Simulation summary

Zn2CuSbSe4 [I-42m, tetragonal] by DFT-HSE06 => calculated smallest valence-to-conduction band separation at the same k-point 1.65 eV, calculated fundamental gap including spin–orbit effects 0.85 eV, calculated SOC-corrected minimum direct gap 1.50 eV